| Compound | Space group | Theory | Unit-cell volume (6 atoms) [Å³] |
|---|---|---|---|
| BiZrLu | P4/nmm | DFT (PBEsol) | 149.0 |